1. U$_{3}$O$_{8}$ (space group Cmmm): r²SCAN+U shifted to the HSE06 gap calculated absorption onset energy minus bandgap 0.11 eV, photon energy at which the direct absorption coefficient reaches 10 μm⁻¹ 3.24 eV, direct-transition absorption coefficient α(589 nm) 0.00 per μm, maximum theoretical PV efficiency for a 0.5-micrometer-thick absorber (direct absorption only) 5.1 %
2. In$_{2}$SiS$_{3}$ (space group P$\bar{1}$): r²SCAN+rVV10 shifted to the HSE06 gap calculated absorption onset energy minus bandgap 0.30 eV, photon energy at which the direct absorption coefficient reaches 10 μm⁻¹ 2.46 eV, direct-transition absorption coefficient α(589 nm) 1.2 per μm, maximum theoretical PV efficiency for a 0.5-micrometer-thick absorber (direct absorption only) 17.0 %
3. HfS$_{3}$ (space group P2$_{1}$/m): r²SCAN+rVV10 shifted to the HSE06 gap calculated absorption onset energy minus bandgap 0.41 eV, photon energy at which the direct absorption coefficient reaches 10 μm⁻¹ 2.80 eV, direct-transition absorption coefficient α(589 nm) 0.030 per μm, maximum theoretical PV efficiency for a 0.5-micrometer-thick absorber (direct absorption only) 12.6 %
4. Mg$_{2}$MnMoO$_{6}$ (space group P1): r²SCAN+U shifted to the HSE06 gap calculated absorption onset energy minus bandgap 0.09 eV, photon energy at which the direct absorption coefficient reaches 10 μm⁻¹ 1.53 eV, direct-transition absorption coefficient α(589 nm) 7.5 per μm, maximum theoretical PV efficiency for a 0.5-micrometer-thick absorber (direct absorption only) 30.0 %
5. AgCdAsO4 (space group Fdd2): r²SCAN shifted to the HSE06 gap calculated absorption onset energy minus bandgap 0.73 eV, photon energy at which the direct absorption coefficient reaches 10 μm⁻¹ 4.67 eV, direct-transition absorption coefficient α(589 nm) 0.00 per μm, maximum theoretical PV efficiency for a 0.5-micrometer-thick absorber (direct absorption only) 6.9 %
6. FeZr$_{6}$Cl$_{14}$ (space group Cmce): r²SCAN+rVV10 shifted to the HSE06 gap calculated absorption onset energy minus bandgap 0.08 eV, photon energy at which the direct absorption coefficient reaches 10 μm⁻¹ 2.50 eV, direct-transition absorption coefficient α(589 nm) 0.00 per μm, maximum theoretical PV efficiency for a 0.5-micrometer-thick absorber (direct absorption only) 14.9 %
7. CaMgSn (space group P2$_{1}$/m): r²SCAN shifted to the HSE06 gap calculated absorption onset energy minus bandgap 0.70 eV, photon energy at which the direct absorption coefficient reaches 10 μm⁻¹ 1.47 eV, direct-transition absorption coefficient α(589 nm) 71 per μm, maximum theoretical PV efficiency for a 0.5-micrometer-thick absorber (direct absorption only) 2.7 %
8. Li$_{3}$Sc$_{3}$GeS$_{8}$ (space group R$\bar{3}$m): r²SCAN shifted to the HSE06 gap calculated absorption onset energy minus bandgap 0.05 eV, photon energy at which the direct absorption coefficient reaches 10 μm⁻¹ 2.96 eV, direct-transition absorption coefficient α(589 nm) 1.4 per μm, maximum theoretical PV efficiency for a 0.5-micrometer-thick absorber (direct absorption only) 25.0 %
9. Ni2Fe3P6TeO24 (space group R3): r²SCAN+U shifted to the HSE06 gap calculated absorption onset energy minus bandgap 1.34 eV, photon energy at which the direct absorption coefficient reaches 10 μm⁻¹ 3.18 eV, direct-transition absorption coefficient α(589 nm) 0.00 per μm, maximum theoretical PV efficiency for a 0.5-micrometer-thick absorber (direct absorption only) 4.0 %
10. CaYCuTe2Se (space group Cmcm): r²SCAN+rVV10 shifted to the HSE06 gap calculated absorption onset energy minus bandgap 0.61 eV, photon energy at which the direct absorption coefficient reaches 10 μm⁻¹ 2.88 eV, direct-transition absorption coefficient α(589 nm) 3.1 per μm, maximum theoretical PV efficiency for a 0.5-micrometer-thick absorber (direct absorption only) 15.8 %
11. AlMn2YSr2O7 (space group Ima2): r²SCAN+U shifted to the HSE06 gap calculated absorption onset energy minus bandgap 0.94 eV, photon energy at which the direct absorption coefficient reaches 10 μm⁻¹ 4.73 eV, direct-transition absorption coefficient α(589 nm) 0.00 per μm, maximum theoretical PV efficiency for a 0.5-micrometer-thick absorber (direct absorption only) 2.3 %
12. SrBiSe$_{3}$ (space group C2/m): r²SCAN+rVV10 shifted to the HSE06 gap calculated absorption onset energy minus bandgap 0.05 eV, photon energy at which the direct absorption coefficient reaches 10 μm⁻¹ 1.71 eV, direct-transition absorption coefficient α(589 nm) 29 per μm, maximum theoretical PV efficiency for a 0.5-micrometer-thick absorber (direct absorption only) 29.0 %